First-principles data

With hybrid DFT (HSE06), we obtain for Ni3S [Cmcm, #63] (remark: doubtful: it relaxed to a cell whose proportions differ from the given one's by over 8%) a lowest zone-center optical phonon frequency (negative if imaginary) of 93.82 cm⁻¹. With DFT (r2SCAN), we obtain for LiTlZrF6 [P312] (on the lattice of LiTlTiF6) a lowest zone-center optical phonon frequency (negative if imaginary) of 57.01 cm⁻¹. With PET-OMAD-S (machine-learned potential), we obtain for ordered Si0.5Sn0.5 [P6_3mc, #186] a lowest zone-center optical phonon frequency (negative if imaginary) of 26.29 cm⁻¹. Calculations on TiRuCu [I4mm, #107] with DFT-PBEsol yield a lowest zone-center optical phonon frequency (negative if imaginary) of 159.6 cm⁻¹. Calculations on ordered InP0.5As0.5 [P3m1, #156] with DFT-PBEsol yield a lowest zone-center optical phonon frequency (negative if imaginary) of 28.91 cm⁻¹. Calculations on Pt7Ni [Fm-3m, #225] with DFT-PBEsol yield a lowest zone-center optical phonon frequency (negative if imaginary) of 82.27 cm⁻¹. With DFT (LDA), we obtain for Mg2AuCu [Fm-3m, #225] a lowest zone-center optical phonon frequency (negative if imaginary) of 88.14 cm⁻¹. Calculations on L12 ZrRh3 [Pm-3m] (+1.2% biaxial strain in the (111) plane) with DFT-PBEsol yield a lowest zone-center optical phonon frequency (negative if imaginary) of 146.4 cm⁻¹. Calculations on Y2CuIn [Fm-3m] with hybrid DFT (HSE06) yield a lowest zone-center optical phonon frequency (negative if imaginary) of 59.18 cm⁻¹. Calculations on Ga2SSeTe [Cm, #8] with DFT (r2SCAN) yield a lowest zone-center optical phonon frequency (negative if imaginary) of 52.34 cm⁻¹, a mean phonon thermal conductivity κph at a temperature of 300 K of 6.471 W/(m·K) and a directionally averaged lattice thermal conductivity at 300 K without isotope scattering of 6.641 W/(m·K). With DFT (r2SCAN), we obtain for InVO4 [I4_1/a, #88] a lowest zone-center optical phonon frequency (negative if imaginary) of 131.2 cm⁻¹. With DFT-PBEsol, we obtain for CsLiTe [P4/nmm, #129] a lowest zone-center optical phonon frequency (negative if imaginary) of 48.50 cm⁻¹, a mean phonon thermal conductivity κph at a temperature of 300 K of 1.158 W/(m·K), a lattice thermal conductivity perpendicular to the c axis at 300 K of 1.417 W/(m·K), a lattice thermal conductivity parallel to c (300 K) of 0.641 W/(m·K), a directionally averaged lattice thermal conductivity at 300 K without isotope scattering of 1.173 W/(m·K) and a direction-averaged optical dielectric constant of 4.861. Calculations on In3AlAs2Sb2 [Cmm2, #35] (+1% uniaxial strain along [010], other dimensions held) with SevenNet-l3i5 (machine-learned potential) yield a lowest zone-center optical phonon frequency (negative if imaginary) of 42.26 cm⁻¹. With PET-OMAD-S (machine-learned potential), we obtain for MgCd3Hg2Te6 [P3m1, #156] a lowest zone-center optical phonon frequency (negative if imaginary) of 14.10 cm⁻¹. Calculations on ordered NbAs0.25P0.75 [Pmm2, #25] with hybrid DFT (HSE06) yield a lowest zone-center optical phonon frequency (negative if imaginary) of 90.20 cm⁻¹. Calculations on ZnCu7 [Fm-3m, #225] with GFN1-xTB (tight binding) yield a lowest zone-center optical phonon frequency (negative if imaginary) of 38.69 cm⁻¹. With DFT (r2SCAN), we obtain for MgLa2GeO6 [R-3, #148] (at 15 GPa) a lowest zone-center optical phonon frequency (negative if imaginary) of 46.20 cm⁻¹. With r²SCAN+rVV10, we obtain for HfSnS4 [C2/c, #15] a lowest zone-center optical phonon frequency (negative if imaginary) of 46.71 cm⁻¹. With DFT-PBEsol, we obtain for LaCuZnAl2 [I-4m2, #119] a lowest zone-center optical phonon frequency (negative if imaginary) of 44.36 cm⁻¹. With optPBE-vdW, we obtain for Ti2RhZn [Fm-3m] a lowest zone-center optical phonon frequency (negative if imaginary) of 86.64 cm⁻¹. With DFT-PBEsol, we obtain for thortveitite-type Sc2Ge2O7 (-1.5% biaxial strain in the (100) plane) a lowest zone-center optical phonon frequency (negative if imaginary) of -55.19 cm⁻¹, a direction-averaged optical dielectric constant of 3.899 and an isotropically averaged refractive index n(λ → ∞) of 1.975. Experiment gives unstrained Sc2Ge2O7 (C2/m) a refractive index of 1.847. With DFT-PBEsol, we obtain for SrSnSO6 [P312, #149] a lowest zone-center optical phonon frequency (negative if imaginary) of 123.6 cm⁻¹, a direction-averaged optical dielectric constant of 3.542, an isotropically averaged refractive index n(λ → ∞) of 1.882 and a birefringence Δn (ne − no) of -0.195. With rVV10, we obtain for GeBi2Te4 [R3m] a lowest zone-center optical phonon frequency (negative if imaginary) of 29.78 cm⁻¹. Calculations on TaRhRuCu [F-43m, #216] with DFT-PBEsol yield a lowest zone-center optical phonon frequency (negative if imaginary) of 153.1 cm⁻¹.